First-principles data

[r2SCAN] Pd5FeV2 (space group Pbam): resistivity–mean free path product along the worst axis = 26.1 ×10⁻¹⁶ Ω m², spin polarization of the current = -35 %
[r2SCAN] Cu3PtCa2Ge4 (space group P-4m2): calculated band gap in the presence of spin-orbit coupling = 0.00 eV